Simulation summary

| Crystal | Space group | Method | Elastic shear modulus [GPa] | Tensile modulus [GPa] | Poisson's ratio | Crystallographic density Dx [g/cm3] | Bulk modulus [GPa] | A^U |
|---|---|---|---|---|---|---|---|---|
| MnC12N4H8Se2Cl2 | P-1, #2 | r²SCAN+rVV10 | 8.1 | 21.0 | 0.30 | 2.34 | 16.2 | 2.6 |